DFT results

InGa3N4 (space group Cm)
functional: DFT (r2SCAN)
refractive indices for light polarised (along b): 2.436
refractive indices for light polarised (at θ = 38° from z and φ = 180° from x): 2.443
refractive indices for light polarised (at θ = 52° from z and φ = 0° from x): 2.484

RhSi3P3 (space group P21, No. 4)
functional: DFT (r2SCAN)
refractive indices for light polarised (at θ = 82° from z and φ = 0° from x): 3.825
refractive indices for light polarised (along b): 3.850
refractive indices for light polarised (at θ = 8° from z and φ = 180° from x): 3.921

Mg3Ti2O7 (space group Cmc21, No. 36)
functional: DFT (r2SCAN)
refractive indices for light polarised (along a): 2.124
refractive indices for light polarised (along b): 2.192
refractive indices for light polarised (along c): 2.177

BaBi2F12 (space group P1, No. 1)
functional: r²SCAN and r²SCAN+rVV10
refractive indices for light polarised (at θ = 80° from z and φ = −175° from x): 1.541
refractive indices for light polarised (at θ = 85° from z and φ = 94° from x): 1.559
refractive indices for light polarised (at θ = 11° from z and φ = −25° from x): 1.569

Ag2HgSiSeS3 (space group Cm, No. 8)
functional: DFT (r2SCAN)
refractive indices for light polarised (at θ = 3° from z and φ = 180° from x): 2.611
refractive indices for light polarised (along b): 2.684
refractive indices for light polarised (at θ = 87° from z and φ = 0° from x): 2.785

Ag4HfTe4 (space group I-42m)
functional: r²SCAN and r²SCAN+rVV10
refractive indices for light polarised (across c): 2.801
refractive indices for light polarised (along c): 2.802

LuYO2(O2) (space group Cm, No. 8)
functional: DFT (r2SCAN)
refractive indices for light polarised (along b): 1.925
refractive indices for light polarised (at θ = 27° from z and φ = 0° from x): 1.933
refractive indices for light polarised (at θ = 63° from z and φ = 180° from x): 2.078

Er3CuSnS7 (space group P63)
functional: DFT (r2SCAN)
refractive indices for light polarised (across c): 2.676
refractive indices for light polarised (along c): 2.671

Au2O(SeO3)2 (space group Pba2, No. 32)
functional: DFT (r2SCAN)
refractive indices for light polarised (along a): 2.380
refractive indices for light polarised (along b): 2.441
refractive indices for light polarised (along c): 1.907

YAgCr2O8 (space group I-4)
functional: DFT (r2SCAN)
refractive indices for light polarised (across c): 2.418
refractive indices for light polarised (along c): 2.323

Sn4Se3S (space group Pm)
functional: DFT (r2SCAN)
refractive indices for light polarised (at θ = 84° from z and φ = 0° from x): 3.684
refractive indices for light polarised (at θ = 6° from z and φ = 180° from x): 3.772
refractive indices for light polarised (along b): 3.942

Ca4DyO(BO3)3 (space group Cm, No. 8)
functional: DFT (r2SCAN)
refractive indices for light polarised (at θ = 27° from z and φ = 180° from x): 1.718
refractive indices for light polarised (along b): 1.748
refractive indices for light polarised (at θ = 63° from z and φ = 0° from x): 1.755

YHfF7 (space group P21, No. 4)
functional: DFT (r2SCAN)
refractive indices for light polarised (at θ = 79° from z and φ = 0° from x): 1.475
refractive indices for light polarised (along b): 1.482
refractive indices for light polarised (at θ = 11° from z and φ = 180° from x): 1.486

Sr2MgBiSb (space group Cmc21, No. 36)
functional: DFT (r2SCAN)
refractive indices for light polarised (along a): 3.029
refractive indices for light polarised (along b): 2.966
refractive indices for light polarised (along c): 3.000

Sn2P2S6 (space group Pc, No. 7)
functional: DFT (r2SCAN)
refractive indices for light polarised (at θ = 23° from z and φ = 180° from x): 2.488
refractive indices for light polarised (along b): 2.508
refractive indices for light polarised (at θ = 67° from z and φ = 0° from x): 2.654
observed: refractive index = 2.8 (single crystal, at 1313 nm)

ε-GaTe
functional: r²SCAN and r²SCAN+rVV10
refractive indices for light polarised (across c): 3.051
refractive indices for light polarised (along c): 2.654

AgPN2 (space group I-42d, No. 122)
functional: DFT (r2SCAN)
refractive indices for light polarised (across c): 2.367
refractive indices for light polarised (along c): 2.310

BaAg2SnSeS3 (space group P1, No. 1)
functional: r²SCAN and r²SCAN+rVV10
refractive indices for light polarised (at θ = 88° from z and φ = 47° from x): 2.388
refractive indices for light polarised (at θ = 51° from z and φ = −44° from x): 2.554
refractive indices for light polarised (at θ = 39° from z and φ = 139° from x): 2.637

Na6ZnS4 (space group P63mc)
functional: DFT (r2SCAN)
refractive indices for light polarised (across c): 1.895
refractive indices for light polarised (along c): 1.910

dugganite-type Pb3Zn3V2TeO14
functional: DFT (r2SCAN)
refractive indices for light polarised (across c): 2.050
refractive indices for light polarised (along c): 2.035
observed: Pb3Zn3V2TeO14 (cheremnykhite): refractive index = 1.997 (at 589 nm, greatest principal value), refractive index = 1.986 (at 589 nm, least principal value)

SrBi2Ta2O9 (space group Cmc21, No. 36)
functional: DFT (r2SCAN)
refractive indices for light polarised (along a): 2.154
refractive indices for light polarised (along b): 2.090
refractive indices for light polarised (along c): 2.136
observed: SrBi2Ta2O9 (Cmc21): refractive index = 2.25 (film, at 1064 nm)

Te2Se (space group R3m, No. 160)
functional: DFT (r2SCAN)
refractive indices for light polarised (across c): 5.204
refractive indices for light polarised (along c): 3.616

CaGeSe2 (space group Pm)
functional: r²SCAN and r²SCAN+rVV10
refractive indices for light polarised (at θ = 6° from z and φ = 180° from x): 2.972
refractive indices for light polarised (at θ = 84° from z and φ = 0° from x): 3.211
refractive indices for light polarised (along b): 3.629

CdIn2Se4 (space group I-42m)
functional: r²SCAN and r²SCAN+rVV10
refractive indices for light polarised (across c): 2.620
refractive indices for light polarised (along c): 2.582